Computed values

## Ag4SnSb (space group P4/mmm)
r2SCAN results
unit cell volume (Z = 1): 122.4 Å³

## Pd5Ag (space group P4/mmm, tetragonal)
optPBE-vdW results
cell volume V (6 atoms): 95.14 Å³

## Ti4PdPt3Ge4 (space group P-43m, cubic)
PET-MAD-S 1.6 (machine-learned potential) results
cell volume (12 atoms): 209.7 Å³

## Ca3AsBrCl2 (space group P4/mmm)
BEEF-vdW results
cell volume V: 203.9 Å³
number of formula units Z: 1